Calculated properties

Sc4Pd2AuGa in R-3m
functional: r²SCAN
resistivity times mean free path along worst axis: 13.2 ×10⁻¹⁶ Ω m²

UFe2P2 in I4/mmm, tetragonal
functional: r²SCAN
resistivity times mean free path along worst axis: 15.0 ×10⁻¹⁶ Ω m²
spin polarisation of current: 22 %

La3Mg2Au3Sn in Amm2, orthorhombic
functional: r²SCAN
resistivity times mean free path along worst axis: 51.5 ×10⁻¹⁶ Ω m²

MgRu2Ga2 in P4/mbm
functional: r²SCAN
resistivity times mean free path along worst axis: 28.3 ×10⁻¹⁶ Ω m²

Ca3Y3MgSe8 in R-3m, rhombohedral
functional: r²SCAN+rVV10
resistivity times mean free path along worst axis: 44.8 ×10⁻¹⁶ Ω m²

Ag2AuGeTe4 in I-42m
functional: r²SCAN+rVV10
resistivity times mean free path along worst axis: 32.4 ×10⁻¹⁶ Ω m²

Zr5Ru4Al in P4/mmm, tetragonal
functional: r²SCAN
resistivity times mean free path along worst axis: 38.9 ×10⁻¹⁶ Ω m²

Zr5Au3S in P63/mcm
functional: r²SCAN
resistivity times mean free path along worst axis: 40.3 ×10⁻¹⁶ Ω m²
spin polarisation of current: 4 %